A cobalt dopant on a platinum site (4-fold site) in Pt3MnSr2Si4 (space group C222, No. 21) (1 out of 9) was studied in vdW-DF2 (remark: doubtful: it includes the strain energy of another functional's geometry), where its substitution energy equals 1.15 eV.

Within HSE06, the yttrium vacancy in Y0.4O0.6 glass (remark: this method missed its lab check; a learned potential made the glass) is found to have a standard deviation over sites of the vertical level above valence band (charge -2 to -3) of 0.65 eV and a standard deviation over sites of the vertical level above valence band (charge -3 to -2) of 0.05 eV.